Computed values

r2SCAN+rVV10 run on magnesium manganese tantalum selenide MgMnTa2Se6 (P21/m) finished: theoretical density = 7.10 g/cc, signed distance to the hull of all other phases (positive above) = 39 meV atom⁻¹, cohesive energy per atom = 4.82 eV/atom, D(EF) = 0.24 per eV per atom